DFT results

Task: estimate the r2SCAN+rVV10 result for trigonal GaPSSi in P3m1, #156 (at 600 kelvin).
Answer: median speed (heat carriers along the best direction) 2.7 km/s and median lifetime (heat carriers along the best direction) 22 ps